{"formula": "monoclinic palladium chromium telluride (Pd3CrTe8)", "sg": "C2/m", "xc": "r2SCAN+rVV10", "nearest neighbours (Cr–Te) [Å]": 2.69, "nearest neighbours (Pd–Te) [Å]": 2.69}
{"formula": "Sc2CoAs2", "sg": "P63/mmc", "xc": "DFT (r2SCAN)", "nearest neighbours (Co–As) [Å]": 2.34, "nearest neighbours (Sc–As) [Å]": 2.75}
{"formula": "Cu2Si2As3P", "sg": "C2", "xc": "DFT (r2SCAN)", "nearest neighbours (Cu–P) [Å]": 2.24, "nearest neighbours (Si–P) [Å]": 2.26, "nearest neighbours (Cu–As) [Å]": 2.36}
{"formula": "monoclinic intermetallic Sc5Mg5Ag2", "sg": "C2/m", "xc": "DFT (r2SCAN)", "nearest neighbours (Sc–Ag) [Å]": 2.66, "nearest neighbours (Sc–Mg) [Å]": 3.02, "nearest neighbours (Mg–Mg) [Å]": 3.04}